DFT results

Task: estimate the DFT-r2SCAN result for intermetallic Mg2Pd6Be (Fm-3m, cubic).
Answer: cell volume V 537.5 Å³ and number of atoms in the cell 36

Q: What does DFT-PBEsol give for intermetallic Pd2NiGa (P4/mmm, tetragonal)?
A: The cell volume V (Z = 1) is 53.20 Å³.

Q: What does DFT-PBEsol give for ZrHfS2Se2 (C2, monoclinic)?
A: The cell volume V is 361.2 Å³ and the number of formula units Z is 2.

Task: estimate the rVV10 result for GeBiGaTe4 (C2/m, monoclinic).
Answer: cell volume V (Z = 4) 883.1 Å³ and volume per atom 31.54 Å³

Q: What does vdW-DF3-opt2 give for Sc2GeS (P6_3/mmc, hexagonal)?
A: The cell volume V (8 atoms) is 154.0 Å³ and the volume per atom is 19.25 Å³.

Q: What does PBE+D3(BJ) give for Ta2PdS6 (tantalum palladium sulfide) (C2/m, monoclinic)?
A: The cell volume V is 335.9 Å³ and the number of atoms in the cell is 18.

Task: estimate the Stillinger-Weber (force field) result for Hg5Se4Te (R3m, rhombohedral).
Answer: cell volume V (hexagonal axes, 30 atoms) 875.7 Å³

Task: estimate the r2SCAN+rVV10 result for SiTe (Fm-3m, cubic).
Answer: cell volume V (8 atoms) 190.8 Å³ and volume per atom 23.85 Å³

Task: estimate the PET-OMat-S (machine-learned potential) result for CuPt-ordered Ga2AsSb (R3m, rhombohedral).
Answer: cell volume V (hexagonal axes, 12 atoms) 323.0 Å³

Q: What does MACE-MPA-0 (machine-learned potential) give for Li4C2PN3 (Amm2)?
A: The cell volume V (20 atoms) is 270.7 Å³.

Task: estimate the DFT-r2SCAN result for intermetallic ZrMnAu2 (P4/mmm, tetragonal).
Answer: cell volume V (4 atoms) 72.40 Å³

Q: What does SevenNet-l3i5 (machine-learned potential) give for intermetallic MnAg5Al (P4/mmm, tetragonal) (remark: doubtful: it relaxed to a cell whose proportions differ from the given one's by over 8%)?
A: The cell volume V is 128.8 Å³, the number of atoms in the cell is 7 and the volume per atom is 18.40 Å³.

Task: estimate the DFT-PBEsol result for RaBe2P2 (I4/mmm).
Answer: cell volume V 181.8 Å³, number of atoms in the cell 10 and volume per atom 18.18 Å³

Q: What does DFT-r2SCAN give for diamond-cubic Ge (Fd-3m, cubic)?
A: The cell volume V is 182.7 Å³ and the number of atoms in the cell is 8.

Task: estimate the optPBE-vdW result for CdCu2GeSe2Te2 (Fmm2, orthorhombic).
Answer: cell volume V 869.6 Å³ and number of atoms in the cell 32

Q: What does DFT-r2SCAN give for intermetallic BaPb2Bi (I4/mmm, tetragonal)?
A: The cell volume V (16 atoms) is 564.8 Å³.

Task: estimate the rev-vdW-DF2 result for SnH4 (tin hydride) (I4_1/a, tetragonal).
Answer: cell volume V 340.2 Å³, number of atoms in the cell 20 and volume per atom 17.01 Å³

Q: What does r2SCAN+rVV10 give for Cs4RbBr5 (cesium rubidium bromide) (I4/mmm, tetragonal)?
A: The cell volume V is 916.4 Å³ and the number of formula units Z is 2.

Q: What does DFT-r2SCAN give for intermetallic TaPt6Ni2 (C2/m, monoclinic)?
A: The cell volume V is 260.7 Å³ and the number of formula units Z is 2.

Task: estimate the r2SCAN+D3(BJ) result for CsCl-type CdAg.
Answer: cell volume V (2 atoms) 36.50 Å³ and volume per atom 18.25 Å³

Task: estimate the DFT-r2SCAN result for intermetallic Er3Tl (Pnma, orthorhombic).
Answer: cell volume V 480.3 Å³ and number of formula units Z 4

Task: estimate the HISS result for CSi4 (I-4m2, tetragonal).
Answer: cell volume V (Z = 4) 310.2 Å³ and volume per atom 15.51 Å³

Task: estimate the DFT (LDA) result for NaCl-type BaTe.
Answer: cell volume V (Z = 4) 322.3 Å³ and volume per atom 40.28 Å³

Q: What does r2SCAN+U+rVV10 give for RbNiWCl6 (rubidium nickel tungsten chloride) (P3m1, trigonal)?
A: The cell volume V (Z = 1) is 253.5 Å³.